DFT results

Calculations on Ba3In2O5Se (P4/mmm) with r²SCAN+SOC (remark: The undoped crystal's own electrons and holes change the coefficient by 10 μV/K or more up to 10¹⁹ per cm³ at 900 K, and the second set's often at heavier doping and lower temperature too. Those values hang on the gap, and on giving electrons and holes the same relaxation time. r2SCAN usually makes a gap too narrow. HSE06 gives these bands a gap of 1.31 eV) yield an undoped Seebeck coefficient at 600 K in the density-of-states scattering model of -680 uV/K and an undoped Seebeck coefficient at 900 K in the density-of-states scattering model of -462 uV/K. With r²SCAN+SOC, we obtain for BaYCuS3 (Cmcm) an undoped Seebeck coefficient at 900 K in the density-of-states scattering model of -756 uV/K. With r²SCAN+SOC, we obtain for Ni3InN (Pm-3m) (remark: The undoped crystal's own electrons and holes change the coefficient by 10 μV/K or more up to 10²¹ per cm³ at 300 K, up to 10²¹ at 600 K and up to 10²¹ at 900 K, and the second set's often at heavier doping and lower temperature too. Those values hang on the overlap, and on giving electrons and holes the same relaxation time. r2SCAN can close a real gap. HSE06 gives these bands no gap) an undoped Seebeck coefficient at room temperature in the density-of-states scattering model of -11 uV/K, an undoped Seebeck coefficient at 600 K in the density-of-states scattering model of -22 uV/K and an undoped Seebeck coefficient at 900 K in the density-of-states scattering model of -32 uV/K. With HSE06+SOC, we obtain for Sr3Al2Ge2 (Immm) an undoped Seebeck coefficient at room temperature in the density-of-states scattering model of -14 uV/K, an undoped Seebeck coefficient at 600 K in the density-of-states scattering model of -9 uV/K and an undoped Seebeck coefficient at 900 K in the density-of-states scattering model of -3 uV/K. Calculations on cuprite-type Ag2O with HSE06+SOC yield an undoped Seebeck coefficient at 600 K in the density-of-states scattering model of -560 uV/K and an undoped Seebeck coefficient at 900 K in the density-of-states scattering model of -485 uV/K. With HSE06+SOC, we obtain for HfS3 (Cmcm) an undoped Seebeck coefficient at 900 K in the density-of-states scattering model of -742 uV/K. With r²SCAN+SOC, we obtain for Cu2ZnSiTe2Se2 (C2) (remark: The undoped crystal's own electrons and holes change the coefficient by 10 μV/K or more up to 10¹⁸ per cm³ at 600 K and up to 10¹⁹ at 900 K, and the second set's often at heavier doping and lower temperature too. Those values, of which some even have their sign reversed, hang on the gap, and on giving electrons and holes the same relaxation time. r2SCAN usually makes a gap too narrow. HSE06 gives these bands a gap of 1.24 eV) an undoped Seebeck coefficient at 600 K in the density-of-states scattering model of -513 uV/K and an undoped Seebeck coefficient at 900 K in the density-of-states scattering model of -345 uV/K. Calculations on GaAlSb2 (I-42d) with HSE06+SOC yield an undoped Seebeck coefficient at 600 K in the density-of-states scattering model of 100 uV/K and an undoped Seebeck coefficient at 900 K in the density-of-states scattering model of 159 uV/K. Calculations on Cs2Te5 (Cmcm) with HSE06+SOC yield an undoped Seebeck coefficient at 600 K in the density-of-states scattering model of 49 uV/K and an undoped Seebeck coefficient at 900 K in the density-of-states scattering model of -66 uV/K. With r²SCAN+SOC, we obtain for Ag3InAl2Se6 (I-4) (remark: The undoped crystal's own electrons and holes change the coefficient by 10 μV/K or more up to 10¹⁸ per cm³ at 900 K, and the second set's often at heavier doping and lower temperature too. Those values hang on the gap, and on giving electrons and holes the same relaxation time. r2SCAN usually makes a gap too narrow. HSE06 gives these bands a gap of 1.75 eV) an undoped Seebeck coefficient at 900 K in the density-of-states scattering model of -657 uV/K. With r²SCAN+SOC, we obtain for CaLa2Te4 (I-42d) an undoped Seebeck coefficient at 900 K in the density-of-states scattering model of 164 uV/K. Calculations on YbMgSn (P-62m) with r²SCAN+SOC (remark: The undoped crystal's own electrons and holes change the coefficient by 10 μV/K or more up to 10²¹ per cm³ at 300 K, up to 10²¹ at 600 K and up to 10²¹ at 900 K, and the second set's often at heavier doping and lower temperature too. Those values, of which some even have their sign reversed, hang on the overlap, and on giving electrons and holes the same relaxation time. r2SCAN can close a real gap; The holes are so heavy that they may hop rather than move in bands, which the calculation assumes) yield an undoped Seebeck coefficient at room temperature in the density-of-states scattering model of -72 uV/K, an undoped Seebeck coefficient at 600 K in the density-of-states scattering model of -66 uV/K and an undoped Seebeck coefficient at 900 K in the density-of-states scattering model of -65 uV/K.